DFT results

GeAsTe in Pnna; r²SCAN+rVV10 (remark: without LO-TO splitting); ω_max(Γ) 285 cm⁻¹